Simulation summary

Task: estimate the r²SCAN result for AuSn5Ge (space group P3m1).
Answer: unit cell volume 430.8 Å³, number of atoms in the cell 14 and volume per atom 30.77 Å³

Task: estimate the GGA-PBEsol result for Fe3PtCo (space group #99).
Answer: volume of the unit cell (10 atoms) 120.1 Å³

Task: estimate the r2SCANh result for rock-salt NiO.
Answer: volume of the unit cell 72.08 Å³, number of atoms in the cell 8 and volume per atom 9.010 Å³

Task: estimate the r²SCAN result for Ti3Pt4Sb4 (space group #121).
Answer: cell volume V (22 atoms) 469.3 Å³